Computed values

Crystal  Space group  Functional  Result
cubic Al4MgSc  No. 216  r2SCAN meta-GGA  d_NN(Al–Al) 2.68 angstrom; first-neighbor distance r(Mg–Al) 3.14 angstrom; first-neighbor distance r(Sc–Al) 3.14 angstrom
CsRb2Np3O12  R-3m  r2SCAN meta-GGA  first-neighbor distance r(Np–O) 1.81 angstrom; first-neighbor distance r(Rb–O) 3.01 angstrom; first-neighbor distance r(Cs–O) 3.09 angstrom
orthorhombic Ni2Eu2Si  No. 71  r2SCAN meta-GGA  first-neighbor distance r(Ni–Si) 2.35 angstrom; first-neighbor distance r(Eu–Ni) 3.00 angstrom
rhombohedral BiTlLi2Br6  No. 148  r2SCAN+rVV10  first-neighbor distance r(Li–Br) 2.71 angstrom; first-neighbor distance r(Bi–Br) 2.86 angstrom; first-neighbor distance r(Tl–Br) 3.28 angstrom
YZnInSe3  Pnma  r2SCAN+rVV10  first-neighbor distance r(Zn–Se) 2.43 angstrom; first-neighbor distance r(Y–Se) 2.85 angstrom; first-neighbor distance r(In–Se) 3.30 angstrom
tetragonal ScY4Sb5  No. 87  r2SCAN+rVV10  first-neighbor distance r(Sc–Sb) 2.98 angstrom; first-neighbor distance r(Y–Sb) 3.06 angstrom
orthorhombic CrCu2F6  No. 58  r2SCAN+U  first-neighbor distance r(Cr–F) 1.92 angstrom; first-neighbor distance r(Cu–F) 1.97 angstrom
cubic Ir4Y3Ge13  No. 223  r2SCAN meta-GGA  first-neighbor distance r(Ir–Ge) 2.49 angstrom; d_NN(Ge–Ge) 2.59 angstrom; first-neighbor distance r(Y–Ge) 3.13 angstrom
orthorhombic Au2LaCa2  No. 59  r2SCAN meta-GGA  first-neighbor distance r(Ca–Au) 3.09 angstrom; first-neighbor distance r(La–Au) 3.11 angstrom
Sc2PdAg  P4/mmm  r2SCAN meta-GGA  first-neighbor distance r(Sc–Pd) 2.86 angstrom; first-neighbor distance r(Sc–Ag) 2.95 angstrom
K2CoSnO4  I-4  r2SCAN+U  first-neighbor distance r(Sn–O) 1.97 angstrom; first-neighbor distance r(Co–O) 1.98 angstrom; first-neighbor distance r(K–O) 2.65 angstrom
Mg2AuN  R-3m  r2SCAN meta-GGA  first-neighbor distance r(Mg–N) 2.11 angstrom; first-neighbor distance r(Mg–Au) 2.90 angstrom